Computed values

Nb6FeSb2 [P-62m], on the lattice of Zr6FeSb2 / PBEsol+DMFT / electronic heat capacity coefficient γ: 23.535 mJ/(mol K²)
TiNbCo4 [Pmma] / PBEsol+DMFT / electronic heat capacity coefficient γ: 37.584 mJ/(mol K²)